Calculated properties

[HSE06] TaP2 in P-1: cell volume = 94.30 Å³, number of atoms in the cell = 6
[r2SCAN+rVV10] trigonal Be2HfZrTe2 in P-3m1: volume of the conventional unit cell = 108.9 Å³, number of formula units Z = 1
[r2SCAN+rVV10] triclinic HgAlS2 in P-1: unit-cell volume (Z = 8) = 733.8 Å³
[PET-OMAD-S (machine-learned potential)] monoclinic In4TeS in C2/m: cell volume = 638.4 Å³, number of formula units Z = 4, volume per atom = 26.60 Å³